Crystal; Symmetry; Case; Theory; Remark; Result
CuMoRu5W; Amm2; -; SevenNet-0 (machine-learned potential); -; "Hill shear modulus 45.88 GPa; E_VRH 130.5 GPa; Poisson's ratio (Hill) 0.422; isotropic aggregate V_P 5.253 km/s; transverse sound velocity v_t of the polycrystalline aggregate 1.930 km/s; Debye temperature from elastic constants 268.8 K"
orthorhombic PtGe(001)/cubic Ge(100) junction; -; -; r2SCAN+rVV10; this method failed a lab check: work of separation; work of separation 1.71 J/m^2
Rb2KAl3F12; R-3m; -; DFT-r2SCAN; -; "nearest-neighbour Al–F distance 1.75 Å; nearest-neighbour K–F distance 2.60 Å; nearest-neighbour Rb–F distance 2.77 Å"
AuBa6Ni; P-31c; sheared by +2.25% between the [1-100] and [0001] axes; DFT-HSE06; -; computed energy band gap 0.0 eV
As2DyNi4; P42/mnm; -; DFT-r2SCAN; -; "ħΩ_p 2.8 eV; square root of the mean-square Fermi velocity 0.26 ×10⁶ m/s; N(E_F) for both spins 0.63 per eV per atom; EPC constant λ 0.26; λ_tr 0.29; phonon energy at 50% of the integrated transport EPC strength λ_tr 18 meV"
Al3N4Y; Cm; Mg substituting for Al, 2a (0.75, 0, 0.41); r2SCAN with HSE06 band edges; further charges may be stable; "(+1/-1) level relative to the valence band maximum 0.91 eV; (+1/-1) level's depth below the conduction band minimum 2.80 eV"
F6N2O7S3(011) slab; P1; -; r2SCAN+rVV10; -; surface formation energy 0.1 J/m^2
CsCuF8H2; C2/m; -; DFT-r2SCAN; -; "n-type DOS effective mass 8.7 m_0; 300 K effective density of conduction-band states N_C 6.4e+20 cm⁻³; energy distance from the lowest conduction band to the next 0.12 eV; m_h* 8.5 m_0; hole density-of-states effective mass 13 m_0; VB effective density of states at room temperature 1.2e+21 cm⁻³"
NiV4; C2/m; biaxially strained by +1.5% in the (001) plane; MEAM (force field); -; lowest zone-centre optic mode frequency (negative when imaginary) 147.0 cm-1
La2Si6Zn3; Cmcm; -; DFT-r2SCAN; -; "La 5d orbital occupancy per atom 2.5; DOS-weighted average of E − E_F over occupied La 5d states -3.12 eV; La 4f orbital occupancy per atom 0.2; DOS-weighted average of E − E_F over occupied La 4f states -1.83 eV; Zn 3d orbital occupancy per atom 9.9; DOS-weighted average of E − E_F over occupied Zn 3d states -7.92 eV"
Al4GaN5; I4/m; +1.5% uniaxial strain parallel to [001]; DFT-r2SCAN; -; "lowest zone-centre optic mode frequency (negative when imaginary) 257.5 cm-1; directionally averaged lattice thermal conductivity κ_L at room temperature 26.49 W/(m K); 300 K lattice thermal conductivity (LTC) transverse to the c axis 27.31 W/(m K); lattice thermal conductivity in the c direction at room temperature 24.86 W/(m K); mean phonon thermal conductivity κ_ph at room temperature, excluding phonon-isotope scattering 26.66 W/(m K)"
SrMg2S3; P-3m1; F on S's site, site 2d at 1/3 2/3 0.8, in the growth that favours it most; r2SCAN with HSE06 band edges; -; midgap formation energy -0.17 eV
Ba2Se2Te; I4/mmm; S substituting for Se, in the growth limit that most favours this defect; r2SCAN+rVV10 with HSE06 band edges; further charges may be stable; "E_f(q = +2, E_F = E_VBM) 0.87 eV; E_f(q = 0, E_F = E_VBM) 0.08 eV"
amorphous Nb69Ta18Ti13 oxide; -; -; r2SCAN+rVV10; "a learned potential made the glass; the cells have voids"; volumetric mass density 4.78 g/cm^3
orthorhombic Mg2SiO4(100)/tetragonal SnO2(101) junction; -; -; r2SCAN+rVV10; -; "work of separation 1.95 J/m^2; shortest distance across the interface 1.97 Å; interface dipole potential -2.79 eV"
Ca2SbZn; Amm2; -; r2SCAN+rVV10; -; "avg. Bader charge (Ca) 1.37 e; avg. Bader charge (Zn) -1.04 e; avg. Bader charge (Sb) -1.70 e"
TmAgSi; P-62m; -; DFT-r2SCAN; -; "electric field gradient V_zz at Ag -1.74 ×10²¹ V/m²; EFG asymmetry parameter η at the Ag site 0.09"
AgCd2InS4; Pmn21; -; r2SCAN+rVV10; -; K_0 62 GPa
Ag2In2S3Se; C2; -; r2SCAN+rVV10; -; "electric field gradient V_zz at Se -17.0 ×10²¹ V/m²; EFG asymmetry parameter η at the Se site 0.63"
dreyerite (BiO4V); -; -; revTPSS; -; "stiffness matrix element C33 279 GPa; stiffness matrix element C44 35.1 GPa; stiffness matrix element C66 9.8 GPa"
In2Pd3; P-3m1; -; DFT-r2SCAN; -; average volume per atom 19 Å³/atom
BiPuRb2Se4; P2/m; -; r2SCAN+rVV10; -; effective hole mass parallel to b 0.61 m_0
euclase (AlBeHO5Si); -; hole transport; r2SCAN + spin-orbit coupling; -; "thermopower at room temperature for a doping level of 1e+18 cm⁻³ 735 uV/K; thermopower at room temperature for a doping level of 1e+19 cm⁻³ 536 uV/K; thermopower at room temperature for a doping level of 1e+20 cm⁻³ 338 uV/K; thermopower at room temperature for a doping level of 1e+21 cm⁻³ 142 uV/K"
LiNbO3-type MgO3Sn(11-20) slab; -; O-terminated, with 2 O beneath, from the bulk band edges; DFT-r2SCAN; -; E_vac − E_CBM 5.1 eV